{"formula": "BaSrLuH7", "sg": "No. 15", "xc": "DFT (r2SCAN)", "unit cell volume (Z = 8) [Å³]": 1148}
{"formula": "Mn3Al3SiGe2", "sg": "Aem2", "xc": "DFT (PBEsol)", "unit cell volume [Å³]": 448.6, "number of atoms in the cell": 36}
{"formula": "delta-Pd2Al3", "xc": "DFT (PBE)", "unit cell volume [Å³]": 81.26, "number of atoms in the cell": 5}
{"formula": "NiP3", "sg": "Im-3", "xc": "DFT (r2SCAN)", "unit cell volume (Z = 8) [Å³]": 473.6}
{"formula": "Li3Pt", "sg": "No. 225", "xc": "DFT (PBEsol)", "remark": "doubtful", "unit cell volume (Z = 4) [Å³]": 216.1}
{"formula": "LaAg4In", "sg": "No. 216", "xc": "hybrid DFT (HSE06)", "unit cell volume (24 atoms) [Å³]": 514.4}
{"formula": "Ba2CaSeO6", "sg": "No. 225", "xc": "hybrid DFT (HSE06)", "unit cell volume (Z = 4) [Å³]": 548.1}
{"formula": "Pb3Sn2S2Te3", "sg": "R3m", "xc": "hybrid DFT (HSE06)", "unit cell volume (hexagonal axes, Z = 3) [Å³]": 911.4}
{"formula": "In5PAs4", "sg": "No. 119", "xc": "DFT (r2SCAN)", "unit cell volume [Å³]": 558.6, "number of formula units Z": 2}
{"formula": "Cs3TlSn2Cl12", "sg": "P-4m2", "xc": "DFT (PBEsol)", "unit cell volume (18 atoms) [Å³]": 536.1, "volume per atom [Å³]": 29.78}
{"formula": "Ca2MoO5", "sg": "C2", "xc": "DFT (r2SCAN)", "unit cell volume (Z = 2) [Å³]": 240.5, "volume per atom [Å³]": 15.03}
{"formula": "ZrTi2Pd5", "sg": "No. 123", "xc": "PET-OMAD-S (machine-learned potential)", "unit cell volume (8 atoms) [Å³]": 125.9}
{"formula": "Sc3In2AlN6", "sg": "No. 10", "xc": "DFT (r2SCAN)", "unit cell volume [Å³]": 136.4, "number of atoms in the cell": 12}
{"formula": "Pt3Cu4Al", "sg": "No. 160", "xc": "PET-OMAD-S (machine-learned potential)", "unit cell volume (hexagonal axes) [Å³]": 320.1, "number of atoms in the cell": 24, "volume per atom [Å³]": 13.34}
{"formula": "Na2Se5", "sg": "No. 12", "xc": "WC", "unit cell volume (Z = 2) [Å³]": 350.8}
{"formula": "Cd8Zn8Te12Se3S", "sg": "C2", "xc": "HSEsol", "unit cell volume (64 atoms) [Å³]": 1855}